Calculated properties

With DFT (r2SCAN), we obtain for wöhlerite (Na2Ca4ZrNbSi4O17F) an EFG tensor eigenvalue Vzz for Zr of 4.27 ×10²¹ V/m², an EFG asymmetry parameter η at the Zr site of 0.98, a magnitude of the Zr quadrupole coupling constant of 18.2 MHz, a Zr NQR frequency ν_NQR (highest line) of 4.82 MHz, an EFG tensor eigenvalue Vzz for Nb of -6.94 ×10²¹ V/m² and an EFG asymmetry parameter η at the Nb site of 0.49.
Calculations on orthorhombic LaIn4 in #74 with DFT (r2SCAN) yield a formation energy of -0.48 eV per atom.
With DFT (r2SCAN), we obtain for the (011) orthorhombic HfFe2Si2 surface in #57 (Hf termination above Si) a surface formation energy of 1.85 J m⁻².
Calculations on monoclinic Ni7Si8 in #10 with DFT (r2SCAN) yield an unscreened Drude plasma frequency ħω_p of 4.32 eV, a smallest principal Drude plasma energy ħω_p of 2.48 eV, a lowest plasmon energy ħω_pl of 20.71 eV, a solar absorptivity of the opaque material of 44 %, a visible light transmittance of a 10 nm film of 25 % and a width of the hyperbolic frequency range of 0.00 eV.
With r2SCAN+rVV10, we obtain for tetragonal PbSe2 in #140 (remark: with spin-orbit coupling) an energy relative to the most stable decomposition products of 31 meV atom⁻¹.
With hybrid DFT (HSE06), we obtain for monoclinic Al2TiBr8 in #15 a largest unsigned sphere-projected magnetic moment among titanium sites of 1.63 Bohr magnetons.
With DFT (PBEsol), we obtain for pyrite-type PtO2 a reflectance at 589 nm of 28.89 %, an index of refraction n for 589 nm light of 3.076 and an index of refraction n for 193 nm light of 1.347.
Calculations on tetragonal LaScTiIr2 in #119 with DFT (r2SCAN) yield a real part of the relative permittivity at 633 nm of 3.0 and an imaginary part of the dielectric function at 633 nm of 16.